First-principles data

| crystal | symmetry | method | remark | net moment per formula unit [μB] |
|---|---|---|---|---|
| Fe7Ru3PdNi3 | P4mm | PBEsol | doubtful; another spin order may be lower | 14.09 |
| NbCrP | Pnma | PBEsol | the magnetic order is undecided | 1.24 |
| Rh8IrAg3Zn12 | I4/mmm | r2SCAN | - | 0.00 |
| Mg6CoGa2 | Imm2 | r2SCAN | - | 0.96 |
| NaSrSn | P63/mmc | r2SCAN+rVV10 | - | 0.00 |
| Sr2Zn3Sn6 | Cmcm | r2SCAN | - | 0.00 |
| RuO2H | P2_1 | r2SCAN | - | 0.00 |
| B2 PtAl | Pm-3m | r2SCAN+rVV10 | - | 0.00 |
| SrRh2Al10 | Cmcm | r2SCAN | - | 0.00 |
| UGeS | I4/mmm | PBEsol | another spin order may be lower | 1.68 |
| YPaO4 | P4/mmm | HSE06 | - | 0.00 |
| Hf3TaC4 | P4/mmm | r2SCAN | - | 0.00 |
| Cs2NaAmI6 | Fm-3m | r2SCAN+rVV10 | - | 6.0 |
| Ag4Hf3O8 | R-3m | PBE | - | 0.00 |
| Sc2Ta6Be2C9 | R-3m | r2SCAN | - | 0.00 |
| Cs2InAsTe | Ima2 | r2SCAN | - | 0.00 |
| Cs7AuC58 | P2/m | r2SCAN | - | 0.00 |
| CuNb8Si2S16F6 | R3m | vdW-DF3-opt2 | - | 0.00 |
| Li2SnMoO6 | R3 | r2SCAN+U | - | 0.00 |
| Ba2CuSi2O7 | P-42_1m | AK13 | other calculations of this phase find no net moment | 1.00 |
| FeNiO3 | R-3 | PBE+rVV10L | - | 0.01 |
| Cd3RhO6 | R-3 | r2SCAN | - | 3.0 |
| Sr2InOsO6 | P2_1/c | r2SCAN | - | 0.00 |
| MgCoSi2 | Cmcm | r2SCAN | - | 0.00 |